Sc-Zr-Zn compound ScZrZn$_2$ (space group P4/mmm, tetragonal) by r2SCAN => volume 18 Å³/atom